Crystal  Method  Remark  Result
β-Ga2O3/β-(AlxGa1−x)2O3 (x = 0.75) heterojunction, strained to β-Al0.5Ga1.5O3 (−201)  a dielectric-dependent hybrid + SOC  this method failed a lab check: barrier for holes  hole barrier from the first layer into the second 0.392 eV
GaAs/ZnS0.25Te0.75 on GaAs0.75Sb0.25(110)  HSE06 + SOC  -  hole barrier from the first layer into the second 0.180 eV; calculated first layer's gap 0.927 eV; calculated second layer's gap 1.88 eV